Simulation summary

With DFT-r2SCAN, we obtain for Ti3VO8 (Immm) a unit cell volume of 247.0 Å³, a number of atoms in the cell of 24 and a volume per atom of 10.29 Å³.